DFT results

LDA gives P$_{2}$S in C2/m (remark: doubtful: it relaxed to a cell whose proportions differ from the given one's by over 8%) a V/N of 19 A^3/atom.
HSE06 gives Mg$_{2}$Ta$_{2}$O$_{7}$ in C2/m (-1.5% axial strain in the [100] direction) a strong-absorption onset (α = 10 μm⁻¹) of 6.106 eV, a reflectance at 589 nm of 8.901 %, an index of refraction n for 589 nm light of 1.850, an optical extinction coefficient at a wavelength of 589 nm of 0.000, an index of refraction n for 193 nm light of 2.521 and an optical extinction coefficient at a wavelength of 193 nm of 0.473.
r2SCAN predicts that a (101)-oriented Pr$_{3}$NS$_{3}$ surface in Pnma (terminated by half a layer of S over half a layer of S and Pr) (remark: 4f levels left out) has a mean of the two principal surface stresses (tension positive) of -0.5 N/m.
r2SCAN predicts that Mg$_{2}$V$_{2}$O$_{7}$ in C2/c has an energy separation ΔE to the next valence band of 0.00 eV.
r2SCAN predicts that Ba3PtAu in Cmmm has a Ba 5d contribution to N(E$_{F}$) in states per eV per Ba atom of 0.87, a Pt 5d contribution to N(E$_{F}$) in states per eV per Pt atom of 0.065 and an Au 5d contribution to N(E$_{F}$) in states per eV per Au atom of 0.033.
r2SCAN predicts that CsV2OS2 in P4/mmm has a net magnetic moment μ of 0.0 Bohr magnetons per atom.
r2SCAN+rVV10 gives Pt$_{3}$Te$_{4}$(0001)/ZnSe(111)A (remark: this method failed a lab check: work of separation) a work of separation per unit area of 0.545 J/m².
HSE06 predicts that C$_{12}$H$_{18}$Mn$_{3}$N$_{4}$O$_{18}$ in P$\bar{1}$ has a calculated band gap of 2.5 eV.